Computed values

When tetragonal dicobalt boride (space group I4/mcm, no. 140) is calculated with r²SCAN, the total spin moment per formula unit is 2.7 μB.
When orthorhombic intermetallic CoFe₃PdNi₃ (space group Imm2, no. 44) is calculated with GGA-PBEsol (remark: another spin order may be lower), the net magnetic moment is 12.17 μB per formula unit.
We ran r²SCAN+rVV10 on KVF3 (space group C2221) and found that its net moment is 0.00 μB/formula unit.
When tetragonal sodium lithium sulfide Na₂Li₄S₃ (space group I4/mmm, no. 139) is calculated with r²SCAN+rVV10, the total magnetic moment per formula unit is 0.00 μB.